Computed values

[r2SCAN+U+rVV10] Mn4Co2CaO12 in No. 1: net moment = 0.63 μB/atom